Formula; Symmetry; Case; Theory; Result
GaAl3As4; P-43m; ε_biax = -3% in the (001) plane; r2SCAN meta-GGA; "ρ 4.234 g cm⁻³; mean nearest-neighbour distance 2.430 Å; minimum first-shell distance around Ga 2.436 Å; largest Ga–ligand distance in the first coordination shell 2.436 Å; out-of-plane strain ε⊥ for the (001) orientation 2.741 %"
Ti(CO3)2; P2_1/c; -; r2SCAN meta-GGA; "ρ 2.74 g cm⁻³; formation energy with respect to competing phases 48 meV atom⁻¹; cohesion energy 6.08 eV per atom"